According to DFT-HSE06, GaAlSb2 [R3m] has a maximum phonon frequency ω_max at Γ (HSE06, no NAC) of 324 cm^-1, a HSE06 integrated intensity of the strongest infrared band of 291 km/mol per formula unit, a volume-normalized sum of all IR mode intensities calculated with HSE06 of 5.74 km/mol per Å³, a fraction of the total IR intensity in the strongest line (HSE06) of 43 % and a HSE06 frequency of the most intense IR mode of 320 cm^-1.